First-principles data

formula & symmetry & case & theory & remark & result \\
\hline
Mg₃P₂ & P4₂/nmc, tetragonal & at 300 K & DFT-r2SCAN & - & heat-carrier mean free path (median) 62 nm; median group velocity v_g of the heat carriers 3.4 km/s; median lifetime of heat-carrying phonons 14 ps \\
film of Co₂MnSi (111) [Fm-3m] on Er₂O₂Se (0001) [P-3m1] & - & - & r2SCAN+rVV10 with HSE06 band edges & this method failed a lab check: a barrier's change between two metals on one substrate; 4f levels left out & φ_Bn 1.16 eV; φ_Bp 1.82 eV \\
AgPt₈ & I4/mmm, tetragonal & - & DFT-r2SCAN & - & formation energy 0.01 eV atom⁻¹ \\
Ca₃S₄Y & Cmmm, orthorhombic & - & DFT-r2SCAN & - & elastic tensor component C11 130 GPa; elastic tensor component C12 23.8 GPa; elastic tensor component C13 57.3 GPa; elastic tensor component C22 162 GPa; elastic tensor component C23 23.2 GPa; elastic tensor component C33 131 GPa \\